First-principles data

[r²SCAN] MoCoB3 (Cmcm): unit cell volume = 166.0 Å³, number of formula units Z = 4